DFT results

r²SCAN+rVV10 gives CsPd2Hg3 [P6/mmm] a cell volume (Z = 1) of 150.8 Å³. HISS gives intermetallic ScPtNiGa [P-6m2] a conventional cell volume of 125.6 Å³ and a number of atoms in the cell of 8. PET-OMAD-S (machine-learned potential) gives t-HfO2 a unit-cell volume (Z = 2) of 65.18 Å³ and a volume per atom of 10.86 Å³. DFT-r2SCAN gives Zr2TaCN2 [I4mm] a conventional cell volume (Z = 2) of 142.1 Å³.